r²SCAN run on HfFe₇Co₈ intermetallic (Pm3̄m) finished: total spin moment = 34.54 μB/formula unit
r²SCAN run on La2Zn12Al5 (R-3m) finished: total spin moment = 0.00 μB/formula unit
PBE run on Dy₅Tl₄ intermetallic (Cmce) (remark: 4f moments left out) finished: total spin moment = 0.00 μB/formula unit
PBE run on sodium orthothiosilicate (Na₄SiS₄) (P4̄2₁c) finished: total spin moment = 0.00 μB/formula unit
PBEsol run on TiVO₄ (titanium vanadium oxide) (Pc) finished: total spin moment = 1.00 μB/formula unit
HSE06 run on Li₅Nb₆O₁₈ (lithium niobium oxide) (P1) finished: total spin moment = 0.00 μB/formula unit
r2SCAN+D4 run on V₂W₃O₁₄ (vanadium tungsten oxide) (P2₁/m) finished: total spin moment = 0.00 μB/formula unit
r²SCAN run on Fe₇Si₆ (iron silicide) (R3̄) (remark: the magnetic order is undecided) finished: total spin moment = 2.22 μB/formula unit
HSE06 run on Ca₂₃NiGe₄O₃₂ (Cmmm) (remark: the magnetic order is undecided) finished: total spin moment = 2.00 μB/formula unit
r2SCAN+U run on Ag3NiPd3O8 (C2/m) finished: total spin moment = 1.87 μB/formula unit
r²SCAN run on SrCr₂As₂ (strontium chromium arsenide) (I4/mmm) finished: total spin moment = 0.00 μB/formula unit
r²SCAN run on Mn₃Ru₂RhSi₃ (manganese ruthenium rhodium silicide) (Amm2) finished: total spin moment = 12.56 μB/formula unit